{"formula": "Ga₂TeS₂", "sg": "I4₁md", "xc": "a fit to the RPA's screening (on r²SCAN's bands)", "range-separation parameter [Å⁻¹]": 1.21}
{"formula": "FeRhGa₂", "sg": "I4/mmm", "case": "j: 0.65, double counting: fixed, bands: r2scan, kelvin: 600", "xc": "r²SCAN+DMFT at 600 K with J = 0.65 eV and a fixed double counting", "magnetic-ion share of the DMFT DOS at the gap edge where that share is smaller (0 if gapless or if a wide band sets the gap) [%]": 0.00}